Ca2La4Ni3N6 (I4/mmm)
functional: r2SCAN
volume of the unit cell (Z = 2): 503.7 Å³
volume per atom: 16.79 Å³

YNi2Rh3 (Cmmm)
functional: PBEsol
unit cell volume (Z = 2): 180.0 Å³

Lu2AlGaC2 (Pm)
functional: HSE06
unit cell volume (6 atoms): 91.91 Å³
volume per atom: 15.32 Å³

PrMn3C2 (P6/mmm)
functional: PBE
remark: doubtful
unit cell volume: 64.61 Å³
number of atoms in the cell: 6

TaNbWMo (F-43m)
functional: r2SCAN
conventional cell volume: 267.8 Å³
number of formula units Z: 4

SrBi2O6 (P-31m)
functional: r2SCAN
volume of the conventional unit cell (9 atoms): 144.3 Å³

In3S4 (Cmmm)
functional: r²SCAN-L
conventional cell volume (Z = 2): 319.7 Å³

Mg3GaN (Pm-3m)
functional: r2SCAN
conventional cell volume: 77.31 Å³
number of atoms in the cell: 5

LiZr2O2N (P-3m1)
functional: r2SCAN
unit cell volume (6 atoms): 67.44 Å³
volume per atom: 11.24 Å³

PbZnTe2 (R-3m)
functional: PBE
unit cell volume (hexagonal axes, 12 atoms): 351.7 Å³
volume per atom: 29.31 Å³

YNiO(BO3) (P1)
functional: r²SCAN+U
volume of the unit cell: 470.0 Å³
number of atoms in the cell: 42

MgRu5 (C2/m)
functional: r2SCAN
unit cell volume (144 atoms): 2111 Å³
volume per atom: 14.66 Å³

CsV2O5 (Pmmn)
functional: r2SCAN
conventional cell volume: 267.2 Å³
number of formula units Z: 2

Co7Ni (P-6m2)
functional: PBEsol
volume of the conventional unit cell: 82.60 Å³
number of atoms in the cell: 8

Sr3CaY2O6 (Cm)
functional: HSE06
unit cell volume: 364.6 Å³
number of atoms in the cell: 24

NaLiO (P4/nmm)
functional: r²SCANh
unit cell volume: 58.80 Å³
number of atoms in the cell: 6

Pb (Im-3m)
functional: optB86b-vdW
unit cell volume: 61.17 Å³
number of atoms in the cell: 2

trigonal Se (P3221)
functional: PBEsol+D3(BJ)
unit cell volume: 67.09 Å³
number of atoms in the cell: 3

Ru5RhPt2 (P3m1)
functional: PET-OMAD-S (machine-learned potential)
volume of the unit cell (Z = 1): 110.1 Å³
volume per atom: 13.76 Å³

Pd4Ag3Te (I4/mmm)
functional: r2SCAN
unit cell volume (16 atoms): 268.2 Å³

MnFe2Si (Fm-3m)
functional: r2SCAN
conventional cell volume (16 atoms): 171.0 Å³

C3N3Cl3 (C2/c)
functional: r²SCAN+D4
volume of the conventional unit cell (36 atoms): 614.5 Å³
volume per atom: 17.07 Å³

Sr2PbB3P3O15 (C2)
functional: MACE-MPA-0 (machine-learned potential)
unit-cell volume (Z = 2): 581.6 Å³

TiCu5 (Cmmm)
functional: BEEF-vdW
volume of the conventional unit cell (Z = 2): 157.3 Å³
volume per atom: 13.11 Å³

MoWAl (Cmcm)
functional: r²SCAN+SOC
conventional cell volume: 185.1 Å³
number of formula units Z: 4

Na3In3Se2S4 (C2/m)
functional: PBEsol
conventional cell volume (Z = 2): 525.1 Å³

LaInZnTeSe2 (Pm)
functional: r2SCAN
volume of the unit cell (Z = 2): 388.7 Å³
volume per atom: 32.39 Å³

Cd2Hg2SeTe3 (Pm)
functional: SevenNet-0 (machine-learned potential)
unit cell volume: 281.7 Å³
number of atoms in the cell: 8
volume per atom: 35.22 Å³

TiSnO2 (P2/m)
functional: r²SCAN+U+rVV10
unit cell volume: 1190 Å³
number of atoms in the cell: 80

diopside (CaMgSi2O6) (C2/c)
functional: r2SCAN
unit cell volume (Z = 4): 438.0 Å³

Ga2AlAs3 (P3m1)
functional: MACE-MPA-0+D3(BJ) (machine-learned potential)
conventional cell volume: 273.8 Å³
number of formula units Z: 2

beta-ZrNBr
functional: rVV10
unit cell volume (hexagonal axes, Z = 6): 345.8 Å³